First-principles data

1. KRb5Ag2Br4 [C2/m]: MACE-MPA-0 (machine-learned potential) volume of the unit cell 1045 Å³, number of atoms in the cell 24
2. V₃K₅F₂₀ [#2]: r2SCAN+rVV10 volume of the unit cell 411.9 Å³, number of atoms in the cell 28, volume per atom 14.71 Å³
3. W3Nb3Pt2 [Pmm2]: r2SCAN volume of the unit cell 131.4 Å³, number of atoms in the cell 8
4. SnMg₂Cs₄Si [#38]: PET-OMat-S (machine-learned potential) volume of the unit cell 733.6 Å³, number of formula units Z 2, volume per atom 45.85 Å³
5. Sc₂Ge₂O₇ (scandium digermanate) [#15]: r2SCAN volume of the unit cell (Z = 4) 547.8 Å³
6. Ga₇Fe₁₆Sc₆ [#225]: r2SCAN volume of the unit cell 1719 Å³, number of formula units Z 4
7. Al5Sb4Bi [R3m]: LDA volume of the unit cell (hexagonal axes, Z = 3) 865.1 Å³
8. Rh₂MgBa₃O₈ [#164]: r2SCAN volume of the unit cell 215.5 Å³, number of formula units Z 1
9. ordered In₀.₆Ga₀.₂Al₀.₂As [#160]: LDA volume of the unit cell (hexagonal axes) 770.2 Å³, number of atoms in the cell 30
10. CuV₃N [#221]: r2SCAN volume of the unit cell (5 atoms) 58.12 Å³
11. InTlGeCl₃I₃ [#160]: rev-vdW-DF2 volume of the unit cell (hexagonal axes) 873.5 Å³, number of atoms in the cell 27
12. Ni₂TmSi₂ [#139]: r2SCAN volume of the unit cell 144.0 Å³, number of formula units Z 2
13. Sn₄Au₃ [#12]: r2SCAN volume of the unit cell 336.1 Å³, number of atoms in the cell 14, volume per atom 24.01 Å³
14. AlGd [#57]: r2SCAN volume of the unit cell (Z = 8) 386.9 Å³
15. GdGaAl2O6 [Cm]: MACE-MPA-0 (machine-learned potential) volume of the unit cell (20 atoms) 235.8 Å³
16. Nb₂CN [#164]: MACE-MPA-0 (machine-learned potential) volume of the unit cell (12 atoms) 133.5 Å³